Calculated properties

compound  symmetry  method  remark  net magnetic moment [μB per formula unit]
Zr3Cu4Ge4  Immm  PBE  -  0.00
π-SnSe  No. 198  r2SCAN  -  0.00
Ni9O10  No. 2  r²SCAN+U  -  0.00
MgZn4S5  I-4  r2SCAN  -  0.00
CdCl2-type NiCl2  No. 166  PBE+U  other calculations of this phase find no net moment  2.00
CuSbF6  No. 148  r²SCAN+rVV10  -  0.00
Zr3CoSn2  Pnma  r2SCAN  -  0.00
BiRuFe2O6  No. 146  PBE  another spin order may be lower  0.99
TiPdNi2Ge2  No. 99  PBEsol+SOC  -  0.01
kieserite-type FeSO4·H2O  -  r²SCAN+U  -  0.00
Pr2Co15Al2  R-3m  r2SCAN  4f moments left out  23.59
InGa2AlO6  No. 33  PBEsol  -  0.00